DFT results

| Compound | Space group | System | Method | Remark | Formation energy (E_F = E_g/2) [eV] |
|---|---|---|---|---|---|
| tetragonal Sr2TeF2 | I4/mmm | vacant strontium site (Va_Sr), at the defect's most favorable μ limit | r2SCAN with HSE06 band edges | further charges may be stable | -0.44 |
| MgTe | F-43m | O on Te's site, in the growth that favours it most | r2SCAN+rVV10 with HSE06 band edges | - | 2.37 |
| 4H-SiC | P6_3mc | barium substituting for silicon (Ba_Si), 2a site at x = 0, y = 0, z = 0, growth conditions giving the lowest defect formation energy | r2SCAN with HSE06 band edges | - | 9.55 |
| tetragonal CsDyS4 | P4/nbm | nitrogen substituting for sulfur (N_S), at the defect's most favorable μ limit | r2SCAN+rVV10 with HSE06 band edges | further charges may be stable | 2.97 |